First-principles data

r²SCAN+U gives zinc blende CoO (F-43m) a cell volume V (8 atoms) of 94.88 Å³.
DFT (r2SCAN) predicts that CsCl-type LaAg has a cell volume V of 55.58 Å³ and a number of atoms in the cell of 2.
r²SCAN+rVV10 gives Sn6AsTe3S2 (C2/m) a cell volume V (Z = 2) of 657.8 Å³.
DFT (r2SCAN) gives TaRhNi2 (I4/mmm) a cell volume V (8 atoms) of 103.1 Å³.
DFT (r2SCAN) gives SrCa2Ga (Pnma) a cell volume V of 573.3 Å³ and a number of atoms in the cell of 16.
DFT (r2SCAN) gives HfTi5C3 (P31m) a cell volume V of 124.6 Å³ and a number of formula units Z of 1.
r²SCAN+rVV10 predicts that Ba4W2SO7 (C2/m) has a cell volume V (Z = 2) of 466.0 Å³.
r²SCAN+rVV10 predicts that Sr2As (I4/mmm) has a cell volume V of 387.4 Å³ and a number of formula units Z of 4.